LDA gives Ti2Ag (I4/mmm) a cell volume V (6 atoms) of 96.07 Å³.
r²SCAN+rVV10 predicts that FeI3 (R-3) has a cell volume V (hexagonal axes) of 837.8 Å³ and a number of atoms in the cell of 24.
r2SCAN gives Ta6CN (P-31c) a cell volume V (16 atoms) of 238.6 Å³.
r²SCAN+rVV10 gives ScSbS3 (P2_1/m) a cell volume V (Z = 2) of 232.5 Å³.
r2SCAN gives HfWC2 (R-3m) a cell volume V (hexagonal axes) of 135.0 Å³ and a number of atoms in the cell of 12.
PBE gives Mn3CoNi2P3 (Amm2) a cell volume V of 206.1 Å³, a number of atoms in the cell of 18 and a volume per atom of 11.45 Å³.
r²SCAN+U+rVV10 gives RbMnBr3 (P6_3cm) a cell volume V of 920.7 Å³ and a number of formula units Z of 6.
r²SCAN+rVV10 predicts that InAl3Sb4 (Pmm2) has a cell volume V of 730.8 Å³ and a number of formula units Z of 3.
r²SCAN+rVV10 predicts that SrCaScO3Cl (P4/nmm) has a cell volume V (14 atoms) of 224.3 Å³.
PET-OMat-S (machine-learned potential) gives antiperovskite Sc3InN (Pm-3m) a cell volume V of 89.47 Å³, a number of atoms in the cell of 5 and a volume per atom of 17.89 Å³.
PBEsol gives MgAgP (P4/nmm) a cell volume V of 103.6 Å³ and a number of formula units Z of 2.
PBE gives La2YNbO7 (Ama2) a cell volume V (Z = 4) of 638.1 Å³.
PBEsol gives HfTa3Ga4Sb4 (I4mm) a cell volume V (24 atoms) of 459.4 Å³.
PET-MAD-S 1.6 (machine-learned potential) gives InAl3AsPSb2 (Pmm2) a cell volume V of 213.3 Å³ and a number of formula units Z of 1.
r2SCAN predicts that Y3Ru2In (P4/mmm) has a cell volume V of 131.4 Å³, a number of formula units Z of 1 and a volume per atom of 21.89 Å³.
HSE12+SOC predicts that PbSnZn2Te4 (I-4) has a cell volume V of 586.9 Å³ and a number of atoms in the cell of 16.